First-principles data

Task: estimate the r2SCAN+rVV10 result for LuInSe₂ (lutetium indium selenide) in No. 166.
Answer: net moment 0.00 μB/formula unit

Q: What does DFT-r2SCAN give for Li₄NiN₂ (lithium nickel nitride) in No. 25 (remark: the magnetic order is undecided)?
A: The total spin moment per formula unit is 0.71 μB.

Q: What does vdW-DF give for CoAgNi intermetallic in No. 156 (remark: doubtful)?
A: The net moment per formula unit is 0.00 μB.

Q: What does r2SCAN+U give for Cs3VF6 in P21/c?
A: The net moment is 2.0 μB per formula unit.